Calculated properties

[r2SCAN] CaMnO2 (P4/mmm, No. 123): Néel temperature T_N = 111 K, magnetic transition temperature (MFA) = 164 K, paramagnetic Curie–Weiss temperature = -263 K
[r²SCAN+rVV10] Bi2MnS4 (Fd-3m): Néel temperature T_N = 43 K, magnetic transition temperature (MFA) = 54 K, paramagnetic Curie–Weiss temperature = -143 K, magnon bandwidth W = 6.3 meV
[r2SCAN] K2RuCl4F2 (C2/m, No. 12): Néel temperature T_N = 17 K, magnetic transition temperature (MFA) = 25 K, paramagnetic Curie–Weiss temperature = -28 K, magnon bandwidth W = 6.8 meV, spin-wave velocity along the fastest direction = 4.4 km s⁻¹, slowest magnon speed = 2.2 km s⁻¹
[r²SCAN+U] BaLaCoO4 (P2_12_12_1, No. 19): Néel temperature T_N = 14 K, magnetic transition temperature (MFA) = 74 K, paramagnetic Curie–Weiss temperature = -83 K
[r²SCAN+rVV10] LiCrGeS3 (P2_1/m, No. 11): Néel temperature T_N = 61 K, magnetic transition temperature (MFA) = 143 K, paramagnetic Curie–Weiss temperature = -29 K, magnon bandwidth W = 33 meV, spin-wave velocity along the fastest direction = 8.8 km s⁻¹, slowest magnon speed = 1.2 km s⁻¹
[r2SCAN] Zr2TiGa2 (Immm, No. 71): Néel temperature T_N = 182 K, magnetic transition temperature (MFA) = 268 K, paramagnetic Curie–Weiss temperature = 219 K, magnon bandwidth W = 387 meV
[r2SCAN] RbPdF4 (C2/c, No. 15): Néel temperature T_N = 66 K, magnetic transition temperature (MFA) = 178 K, paramagnetic Curie–Weiss temperature = -206 K, magnon bandwidth W = 99 meV, spin-wave velocity along the fastest direction = 36 km s⁻¹
[r²SCAN+U] Li2FeGeO4 (Pmn21): Néel temperature T_N = 8.5 K, magnetic transition temperature (MFA) = 15 K, paramagnetic Curie–Weiss temperature = -15 K, magnon bandwidth W = 2.4 meV, spin-wave velocity along the fastest direction = 1.3 km s⁻¹, slowest magnon speed = 0.42 km s⁻¹
[r²SCAN+U] MgNiSnO4 (Imma): Néel temperature T_N = 19 K, magnetic transition temperature (MFA) = 29 K, paramagnetic Curie–Weiss temperature = -3.0 K, magnon bandwidth W = 15 meV, spin-wave velocity along the fastest direction = 2.7 km s⁻¹, slowest magnon speed = 1.4 km s⁻¹
[r2SCAN] BaAg2ZnF8 (P-1, No. 2): Néel temperature T_N = 13 K, magnetic transition temperature (MFA) = 42 K, paramagnetic Curie–Weiss temperature = -44 K
[r²SCAN+U] K2Fe(SO4)2·2H2O (P-1, No. 2): Néel temperature T_N = 2.8 K, magnetic transition temperature (MFA) = 11 K, paramagnetic Curie–Weiss temperature = -11 K, magnon bandwidth W = 1.5 meV, spin-wave velocity along the fastest direction = 1.2 km s⁻¹, slowest magnon speed = 0.04 km s⁻¹
[r²SCAN+U] GaCrMoO6 (P4_2nm, No. 102): Néel temperature T_N = 17 K, magnetic transition temperature (MFA) = 21 K, paramagnetic Curie–Weiss temperature = -13 K, magnon bandwidth W = 4.1 meV, spin-wave velocity along the fastest direction = 1.5 km s⁻¹